According to r2SCAN, K4ZnAs2 [R-3m] has a formation enthalpy of -0.6 eV per atom.
At the LDA level, the (100) surface of Fe3Co [Pmma] (5.9 Å thick layer) (remark: doubtful: it includes the strain energy of another functional's geometry) shows a specific surface energy of 3.3 J m⁻².
According to PBEsol, TiNb2CN2 [P-6m2] has a lowest zone-center optical phonon frequency (negative if imaginary) of 140.9 cm^-1, an ab-plane electron-phonon resistivity at 300 K of 30.59 μΩ·cm, a phonon contribution to the c-axis resistivity at 300 K of 43.75 μΩ·cm, an electron-phonon coupling parameter of 0.631 and an electron mean free path λ (300 K) of 3.241 nm.
At the PBEsol level, Pd3InH [Pm-3m] shows a phonon-limited electrical resistivity at 300 K in the lowest-resistivity direction of 13.65 μΩ·cm, a resistivity anisotropy ρ_max/ρ_min of 1.00, a phonon-limited electrical resistivity at 77 K from the Ziman formula of 2.21 μΩ·cm, a temperature coefficient of resistivity (TCR) due to electron-phonon scattering at 300 K of 0.406 % per K, a Drude relaxation time at 300 K of 38.4 fs and a DFT-PBEsol intraband plasma frequency of 3.05 eV.
At the r²SCAN+rVV10 level, La2IBr2 [C2/m] shows a volumetric mass density of 5.23 g/cm^3, a ΔE vs. competing phases of 47 meV per atom and a cohesive energy (E_coh) of 4.29 eV per atom.
According to PBE, ErOBr [P4/nmm] has a volumetric mass density of 6.36 g/cm^3 and a ΔE vs. competing phases of -59 meV per atom.
According to HSE06 with spin-orbit coupling, KCu3Te2 [C2/m] has a difference between the direct and fundamental band gaps (HSE06+SOC) of 0.00 eV and an E_g(HSE06) − E_g(HSE06+SOC) of 0.09 eV.
At the HSE06 level, KSrP [Pnma] shows a calculated band gap of 2.3 eV.
According to r²SCAN+rVV10, Pb2Ge10Te11I2 [R-3m] (NSP calculation) has a volumetric mass density of 6.53 g/cm^3 and a cohesive energy (E_coh) of 3.22 eV per atom.
At the r²SCAN+U level, K2Co(SeO4)2·2H2O [P-1] shows a volumetric mass density of 3.21 g/cm^3 and a ΔE vs. competing phases of -26 meV per atom.
At the PBEsol level, FrRbHfF6 [Cm] shows a formation enthalpy of -3.4 eV per atom.
According to r2SCAN, gallium oxyhydroxide [Cm] has a volumetric mass density of 5.16 g/cm^3, a ΔE vs. competing phases of 14 meV per atom and a cohesive energy (E_coh) of 4.42 eV per atom. When GaO(OH) (phase not stated) is measured, the density is 5.23 g/cm³ (orthorhombic).
At the r2SCAN level, Mg2(SeO3)(TeO3) [Pmn21] shows a magnetic moment per atom of 0.0 μB per atom.
At the r²SCAN+U+V level, TiVF6 [P312] (element: V) shows an average U value from linear response theory with r²SCAN of 6.67 eV and a mean extended Hubbard parameter V for metal–ligand pairs (r2SCAN, linear response) of 1.63 eV.
According to r2SCAN, Mn2AuAl [Pmmm] (biaxial ε_∥ = -1.5%, (001) plane) has a DOS near E_F (about ±0.2 eV) of 0.613 states/eV per atom, an average v_F of 3.697 10⁵ m/s, a spin polarization near the Fermi level of -44.88 % and a largest local magnetic moment (spin contribution) of 3.512 μB.
At the an optimally tuned hybrid (PBE-based) level, strontium yttrium niobate [P2_1/c] shows a tuned amount of Fock exchange in the short range of 24.7 % and a spread of the Wannier function used for tuning of 1.28 Å².
At the HSE06@PBE level, B1 magnesium sulfide (-1.5% [110] uniaxial strain) shows a calculated minimum vertical band gap of 4.946 eV.
At the optB86b-vdW level, Rb2PdS2 [Immm] shows a cell volume per atom of 26 Å3/atom.
According to PET-OMAD-S (machine-learned potential), In3P2Sb [P3m1] has a cell volume per atom of 28 Å3/atom.
At the r2SCAN level, CuScTe2 [P6_3mc] shows a CBM effective mass of 0.78 mₑ.
According to PBE0, InAl2N3 [P3m1] (keeping the GaAl2N3 lattice) has a calculated minimum vertical band gap of 3.481 eV.
According to PBEsol+DMFT at 600 K with a fixed double counting, CoRuO4 [Cmmm] (double counting: fixed, kelvin: 600) has a proportion of states on the magnetic ions at the poorer edge of the DMFT band gap, defined as 0 if the gap is absent or set by a broad band of 0.0 %.
At the r²SCAN+rVV10 level, ordered Cd0.5Zn0.5O [I-42d] shows a formation enthalpy of -1.4 eV per atom.
According to HSE06, GaAl2P2As [P3m1] (keeping the InAl2P2As lattice) has a calculated band gap of 2.0 eV.